Crystal & Space group & Method & Result \\
\hline
orthorhombic Cr1 Ga2 O8 Sb1 & Cmmm & r2SCAN+U & u_rms(Ga) along a at 298 K 0.069 Å; RMS atomic displacement (Ga, b axis, 298 K) 0.065 Å; u_rms,∥c(Ga, 298 K) 0.054 Å; u_rms(Cr) along a at 298 K 0.060 Å; RMS atomic displacement (Cr, b axis, 298 K) 0.059 Å; u_rms,∥c(Cr, 298 K) 0.056 Å \\
orthorhombic Pt1 Si1 Zr1 & Pnma & r2SCAN & u_rms(Zr) along a at 298 K 0.057 Å; RMS atomic displacement (Zr, b axis, 298 K) 0.063 Å; u_rms,∥c(Zr, 298 K) 0.057 Å; u_rms(Pt) along a at 298 K 0.063 Å; RMS atomic displacement (Pt, b axis, 298 K) 0.062 Å; u_rms,∥c(Pt, 298 K) 0.062 Å \\
monoclinic Ba3 N7 P3 & P2/c & r2SCAN & u_rms(N) along a at 298 K 0.078 Å; RMS atomic displacement (N, b axis, 298 K) 0.079 Å; u_rms,∥c(N, 298 K) 0.080 Å \\
Ca2SnO2S2 & C2/m & r2SCAN & u_rms(Ca) along a at 298 K 0.122 Å; RMS atomic displacement (Ca, b axis, 298 K) 0.093 Å; u_rms,∥c(Ca, 298 K) 0.109 Å; u_rms(Sn) along a at 298 K 0.080 Å; RMS atomic displacement (Sn, b axis, 298 K) 0.086 Å; u_rms,∥c(Sn, 298 K) 0.101 Å \\
hexagonal Cu1 La3 S7 Si1 & P63 & r2SCAN & u_rms,∥c(S, 298 K) 0.094 Å; rms thermal displacement of S atoms normal to the c axis at 298 K 0.090 Å \\
orthorhombic S4 Sc2 Sr1 & Pnma & r2SCAN & u_rms(S) along a at 298 K 0.086 Å; RMS atomic displacement (S, b axis, 298 K) 0.082 Å; u_rms,∥c(S, 298 K) 0.086 Å \\
Ag2BiAlS4 & Pmn21 & r2SCAN & u_rms(Al) along a at 298 K 0.112 Å; RMS atomic displacement (Al, b axis, 298 K) 0.134 Å; u_rms,∥c(Al, 298 K) 0.129 Å; u_rms(S) along a at 298 K 0.128 Å; RMS atomic displacement (S, b axis, 298 K) 0.145 Å; u_rms,∥c(S, 298 K) 0.148 Å \\
trigonal Na2 O6 Pt1 Te1 & P-31c & r2SCAN & u_rms,∥c(Na, 298 K) 0.103 Å; rms thermal displacement of Na atoms normal to the c axis at 298 K 0.105 Å; u_rms,∥c(Pt, 298 K) 0.073 Å; rms thermal displacement of Pt atoms normal to the c axis at 298 K 0.058 Å; u_rms,∥c(Te, 298 K) 0.078 Å; rms thermal displacement of Te atoms normal to the c axis at 298 K 0.059 Å \\
orthorhombic Ag1 As1 Na2 & Cmcm & r2SCAN & u_rms(As) along a at 298 K 0.130 Å; RMS atomic displacement (As, b axis, 298 K) 0.100 Å; u_rms,∥c(As, 298 K) 0.117 Å \\
monoclinic Na5 O6 Pu1 & C2/m & r2SCAN & u_rms(O) along a at 298 K 0.091 Å; RMS atomic displacement (O, b axis, 298 K) 0.089 Å; u_rms,∥c(O, 298 K) 0.093 Å \\
monoclinic Cl8 Na2 Ti3 & C2/m & r2SCAN+U & u_rms(Na) along a at 298 K 0.167 Å; RMS atomic displacement (Na, b axis, 298 K) 0.167 Å; u_rms,∥c(Na, 298 K) 0.156 Å; u_rms(Ti) along a at 298 K 0.122 Å; RMS atomic displacement (Ti, b axis, 298 K) 0.123 Å; u_rms,∥c(Ti, 298 K) 0.126 Å \\
monoclinic Fe3 Mn1 Te4 & Cm & r2SCAN & u_rms(Te) along a at 298 K 0.121 Å; RMS atomic displacement (Te, b axis, 298 K) 0.123 Å; u_rms,∥c(Te, 298 K) 0.120 Å \\
monoclinic O2 V1 & C2/c & r2SCAN+U & u_rms(V) along a at 298 K 0.063 Å; RMS atomic displacement (V, b axis, 298 K) 0.067 Å; u_rms,∥c(V, 298 K) 0.066 Å; u_rms(O) along a at 298 K 0.084 Å; RMS atomic displacement (O, b axis, 298 K) 0.083 Å; u_rms,∥c(O, 298 K) 0.082 Å \\
orthorhombic Ba2 Mn1 Sc1 Te5 & Cmc21 & r2SCAN+rVV10 & u_rms(Sc) along a at 298 K 0.108 Å; RMS atomic displacement (Sc, b axis, 298 K) 0.129 Å; u_rms,∥c(Sc, 298 K) 0.120 Å; u_rms(Te) along a at 298 K 0.117 Å; RMS atomic displacement (Te, b axis, 298 K) 0.132 Å; u_rms,∥c(Te, 298 K) 0.138 Å \\
monoclinic O4 P1 Zr1 & Cm & r2SCAN & u_rms(Zr) along a at 298 K 0.060 Å; RMS atomic displacement (Zr, b axis, 298 K) 0.063 Å; u_rms,∥c(Zr, 298 K) 0.090 Å; u_rms(P) along a at 298 K 0.067 Å; RMS atomic displacement (P, b axis, 298 K) 0.069 Å; u_rms,∥c(P, 298 K) 0.082 Å \\
orthorhombic In2 Se4 Yb1 & Cccm & r2SCAN+rVV10 & u_rms(Yb) along a at 298 K 0.140 Å; RMS atomic displacement (Yb, b axis, 298 K) 0.132 Å; u_rms,∥c(Yb, 298 K) 0.111 Å; u_rms(In) along a at 298 K 0.091 Å; RMS atomic displacement (In, b axis, 298 K) 0.136 Å; u_rms,∥c(In, 298 K) 0.131 Å \\
monoclinic Bi1 N1 Sr2 Zn1 & P21/m & r2SCAN+rVV10 & u_rms(Bi) along a at 298 K 0.093 Å; RMS atomic displacement (Bi, b axis, 298 K) 0.086 Å; u_rms,∥c(Bi, 298 K) 0.112 Å; u_rms(N) along a at 298 K 0.091 Å; RMS atomic displacement (N, b axis, 298 K) 0.109 Å; u_rms,∥c(N, 298 K) 0.120 Å \\
Ba2ZnAs2 & Cmc21 & r2SCAN+rVV10 & u_rms(Ba) along a at 298 K 0.102 Å; RMS atomic displacement (Ba, b axis, 298 K) 0.117 Å; u_rms,∥c(Ba, 298 K) 0.124 Å; u_rms(Zn) along a at 298 K 0.102 Å; RMS atomic displacement (Zn, b axis, 298 K) 0.133 Å; u_rms,∥c(Zn, 298 K) 0.124 Å \\
CoMn2O6 & C2/m & r2SCAN+U+rVV10 & u_rms(Co) along a at 298 K 0.076 Å; RMS atomic displacement (Co, b axis, 298 K) 0.051 Å; u_rms,∥c(Co, 298 K) 0.080 Å; u_rms(Mn) along a at 298 K 0.078 Å; RMS atomic displacement (Mn, b axis, 298 K) 0.052 Å; u_rms,∥c(Mn, 298 K) 0.081 Å \\
apatite-type Sr10(PO4)6S & - & r2SCAN & u_rms,∥c(Sr, 298 K) 0.082 Å; rms thermal displacement of Sr atoms normal to the c axis at 298 K 0.098 Å; u_rms,∥c(P, 298 K) 0.076 Å; rms thermal displacement of P atoms normal to the c axis at 298 K 0.079 Å; u_rms,∥c(O, 298 K) 0.110 Å; rms thermal displacement of O atoms normal to the c axis at 298 K 0.119 Å \\
GaCrTeO6 & P42nm & r2SCAN+U & u_rms,∥c(O, 298 K) 0.059 Å; rms thermal displacement of O atoms normal to the c axis at 298 K 0.072 Å \\
hexagonal Fe3 Y1 & P63/mmc & r2SCAN & u_rms,∥c(Y, 298 K) 0.079 Å; rms thermal displacement of Y atoms normal to the c axis at 298 K 0.075 Å; u_rms,∥c(Fe, 298 K) 0.076 Å; rms thermal displacement of Fe atoms normal to the c axis at 298 K 0.083 Å \\